First-principles data

RhAlCdS4 (space group P4122) by DFT-HSE06 -> calculated minimum direct band gap 2.95 eV, calculated E_g^SOC 2.63 eV
CuCaAs (space group P63/mmc), temperature: 300 K by DFT-r2SCAN -> a-axis lattice thermal conductivity of a single 100 nm grain 4.7 W/m·K, grain-interior phonon thermal conductivity parallel to b at 100 nm grain size 4.7 W/m·K, κ_L ∥ c (within one 100 nm grain) 2.3 W/m·K
Hg4SSe3 (space group P3m1), on the lattice of Cd4SSe3 by HISS+SOC -> calculated min. direct gap 0.177 eV
IrLu6O12 (space group R-3) by r2SCAN shifted to the HSE06 gap -> calculated offset of the absorption onset above the band gap 0.07 eV, direct optical absorption onset E_onset at 10 μm⁻¹ 2.11 eV, α_dir(589 nm) 7.9 per μm, ideal PCE at 0.5 μm absorber thickness (direct transitions only) 21.3 %
Sn2AgMg8 (space group C2/m) by DFT-r2SCAN -> principal EFG component V_zz at the Ag site -2.13 ×10²¹ V/m², Ag quadrupolar asymmetry parameter η_Q 0.06, principal EFG component V_zz at the Sn site 2.28 ×10²¹ V/m², Sn quadrupolar asymmetry parameter η_Q 0.47
PbSn3Mo2 (space group Fmm2) by BEEF-vdW -> average volume per atom 22.0 A^3/atom
Fe2IrPt (space group I4/mmm) by DFT-r2SCAN -> calculated bandgap energy 0.00 eV
phase III Na2SO4, hole carriers by HSE06 + SOC -> 300 K Seebeck coefficient when doped to 1e+18 carriers per cubic centimeter 653 μV K⁻¹, 300 K Seebeck coefficient when doped to 1e+19 carriers per cubic centimeter 455 μV K⁻¹, 300 K Seebeck coefficient when doped to 1e+20 carriers per cubic centimeter 262 μV K⁻¹, 300 K Seebeck coefficient when doped to 1e+21 carriers per cubic centimeter 102 μV K⁻¹